At the r2SCAN meta-GGA level, SmMg₃CuCd (Cmmm, No. 65) shows a unit cell volume (48 atoms) of 1051 Å³.
At the PBE+D3(BJ) level, Cu₂AgTeS₃Cl (Cm, No. 8) shows a unit cell volume (Z = 2) of 334.5 Å³.
According to r2SCAN meta-GGA, Ta₃ZrN₄ (P6̄m2, No. 187) has a unit cell volume (Z = 1) of 88.82 Å³.
According to DFT (PBEsol), K₄BeAs₂ (R3̄m, No. 166) has a unit cell volume (hexagonal axes, Z = 3) of 704.9 Å³ and a volume per atom of 33.57 Å³.